{"formula": "BiGa on a-SiO2", "xc": "r²SCAN with HSE06 band edges", "remark": "a learned potential made the glass; doubtful", "hole barrier [eV]": 5.026}
{"formula": "BiScV2O8", "sg": "P-3m1", "xc": "DFT-r2SCAN", "electrons per atom (filled shells, Bi 6s)": 1.8, "band centre from the valence band top (filled shells, Bi 6s) [eV]": -8.30, "electrons per atom (filled shells, Bi 6p)": 1.1, "band centre from the valence band top (filled shells, Bi 6p) [eV]": -3.96, "electrons per atom (filled shells, Sc 3d)": 1.1, "band centre from the valence band top (filled shells, Sc 3d) [eV]": -3.20}
{"formula": "NbSn2 on 6H-SiC(0001)", "xc": "DFT-r2SCAN", "interface energy [J/m²]": 1.61}
{"formula": "TiAu2Al (110)", "sg": "Fm-3m", "case": "9.0 Å film", "xc": "EAM (force field)", "surface energy [J/m2]": 1.00}
{"formula": "YAgOTe", "sg": "P4/nmm", "xc": "r²SCAN + SOC", "undoped conductivity over relaxation time (a, 900 K) [×10¹⁸ per Ω m s]": 0.00060, "undoped conductivity over relaxation time (c, 900 K) [×10¹⁸ per Ω m s]": 0.00038}
{"formula": "Ba2GaGeN", "sg": "P21/m", "xc": "r²SCAN+rVV10", "lattice thermal conductivity in its best direction at 300 K by the Boltzmann equation in r2SCAN [W/(m K)]": 3.86}
{"formula": "lutetium chloride", "sg": "R-3", "xc": "r²SCAN+rVV10 shifted to the HSE06 gap", "refractive index at long wavelengths": 1.76, "electronic permittivity": 3.10, "refractive index at 589 nm": 1.79, "birefringence at long wavelengths": 0.028, "birefringence at 589 nm": 0.030, "Abbe number": 42}
{"formula": "non-crystalline GeSbTe (atomic ratio Ge:Sb:Te = 23:11:66)", "xc": "a learned potential", "density [g/cm³]": 5.557, "number density [atoms/nm³]": 29.276, "mean coordination": 2.852}